## BaSrAu2P2 (Imm2)
r²SCAN results
conventional cell volume: 588.3 Å³
number of atoms in the cell: 24

## CdSn2F9 (P-1)
HSEsol results
conventional cell volume: 814.6 Å³
number of formula units Z: 4

## In6GaAsP2Sb4 (Cm)
SOGGA results
conventional cell volume: 825.8 Å³
number of formula units Z: 2

## HfZr2TiO8 (I-4)
r²SCAN results
conventional cell volume: 264.5 Å³
number of atoms in the cell: 24

## RbInZr2O6 (I-42m)
GGA-PBE results
conventional cell volume: 274.8 Å³
number of atoms in the cell: 20

## CsKAgP (P2_1/m)
r²SCAN+rVV10 results
conventional cell volume: 245.0 Å³
number of formula units Z: 2

## Sn3C (P6_3mc)
rev-vdW-DF2 results
conventional cell volume: 201.9 Å³
number of formula units Z: 2
volume per atom: 25.24 Å³

## cubic K2SiF6 (Fm-3m)
LDA results
conventional cell volume: 469.8 Å³
number of formula units Z: 4

## LaNi2Au3Sb4 (Cm)
r²SCAN+rVV10 results
conventional cell volume: 420.6 Å³
number of formula units Z: 2

## Ba3As2Sb (P-62m)
GGA-PBEsol results
conventional cell volume: 446.1 Å³
number of atoms in the cell: 12

## Ta2TiMo9 (Immm)
EAM (force field) results
conventional cell volume (24 atoms): 385.9 Å³

## WFe3P2 (P21/m)
r²SCAN results
conventional cell volume (Z = 2): 139.9 Å³
volume per atom: 11.66 Å³

## BaMo(PO4)2 (P-3)
r²SCAN+U results
conventional cell volume: 163.2 Å³
number of formula units Z: 1

## Si4CN4 (P21)
r²SCAN results
conventional cell volume: 190.6 Å³
number of formula units Z: 2
volume per atom: 10.59 Å³

## LaAlS3 (Pnma)
r²SCAN+rVV10 results
conventional cell volume: 396.8 Å³
number of atoms in the cell: 20

## NiAl2 (Fm-3m)
GGA-PBEsol results
conventional cell volume: 178.6 Å³
number of atoms in the cell: 12

## BeTl2SiTe4 (I-42m)
PET-OMat-S (machine-learned potential) results
conventional cell volume: 489.1 Å³
number of atoms in the cell: 16

## ZrPdIn5 (P4/mmm)
GGA-PBEsol results
conventional cell volume (Z = 1): 151.5 Å³

## NaMnO2 (Pmmn)
r²SCAN+rVV10 results
conventional cell volume: 84.96 Å³
number of formula units Z: 2

## Ca3Cu2P2S (P6_3/mmc)
r²SCAN+rVV10 results
conventional cell volume: 310.9 Å³
number of formula units Z: 2
volume per atom: 19.43 Å³

## 2H-CuGaO2 (P6_3/mmc)
MACE-MPA-0 (machine-learned potential) results
conventional cell volume (Z = 2): 91.82 Å³

## PdCo2AuIn6 (Pm)
r²SCAN results
conventional cell volume (10 atoms): 192.2 Å³

## Ba2GaTe4 (P2_1/m)
GGA-PBEsol results
conventional cell volume (14 atoms): 495.9 Å³

## WReS6 (P4/mmm)
GGA-PBEsol results
conventional cell volume (Z = 1): 196.9 Å³

## luberoite (Pt5Se4)
rev-vdW-DF2 results
conventional cell volume (Z = 2): 340.6 Å³
volume per atom: 18.92 Å³

## γ-Nb4N3
GGA-PBEsol results
conventional cell volume: 163.3 Å³
number of formula units Z: 2

## Ba2Co2OSe2F2 (I4/mmm)
SevenNet-l3i5 (machine-learned potential) results
conventional cell volume (18 atoms): 349.0 Å³

## Zr2CrSi6 (C222)
MACE-MPA-0 (machine-learned potential) results
conventional cell volume (18 atoms): 269.7 Å³

## Sn2Ge5Si (P3m1)
HSEsol results
conventional cell volume: 198.3 Å³
number of formula units Z: 1

## NaAuTe (P6_3/mmc)
GGA-PBEsol results
conventional cell volume (6 atoms): 156.8 Å³

## VRuCoPt (Pmmm)
GGA-PBEsol results
conventional cell volume (Z = 1): 50.67 Å³

## Ca3FeRhO6 (R-3c)
r²SCAN results
conventional cell volume (hexagonal axes, 66 atoms): 779.5 Å³